formula	space group	system	theory	3D migration energy barrier E<sub>m</sub> [eV]
cubic SiGe	F-43m, no. 216	gold diffusing interstitially, ordered zinc-blende, q = +1	DFT (r2SCAN)	0.41